| formula | symmetry | theory | result |
|---|---|---|---|
| Mn2CdCl6 | P-31m, no. 162 | r2SCAN + spin-orbit coupling | magnetic anisotropy constant -0.18 MJ/m³; magnetic anisotropy energy -0.12 meV per magnetic atom |
| AuMnAsO | P4/nmm, no. 129 | r2SCAN + spin-orbit coupling | magnetic anisotropy constant -0.83 MJ/m³; magnetic anisotropy energy -0.39 meV per magnetic atom |
| CrMoB3 | Cmcm, no. 63 | r2SCAN + spin-orbit coupling | magnetic anisotropy constant 0.13 MJ/m³; magnetic anisotropy energy 0.035 meV per magnetic atom |
| NaAc3Mn2O9 | P-3m1 | r2SCAN + spin-orbit coupling | magnetic anisotropy constant -0.047 MJ/m³; magnetic anisotropy energy -0.027 meV per magnetic atom |
| Pd14NiMn | P4/mmm, no. 123 | r2SCAN + spin-orbit coupling | magnetic anisotropy constant -0.52 MJ/m³; magnetic anisotropy energy -0.38 meV per magnetic atom; spin magnetisation 0.49 T |
| FeMn2N2 | I4/mmm, no. 139 | r2SCAN + spin-orbit coupling | magnetic anisotropy constant 1.66 MJ/m³; magnetic anisotropy energy 0.18 meV per magnetic atom |
| ZnPtCoZr | F-43m, no. 216 | r2SCAN + spin-orbit coupling | magnetic anisotropy constant -3.65 MJ/m³; magnetic anisotropy energy -1.4 meV per magnetic atom |
| Sc3Hf3MnSb2 | P-62m | r2SCAN + spin-orbit coupling | magnetic anisotropy constant 0.88 MJ/m³; spin magnetisation 0.14 T |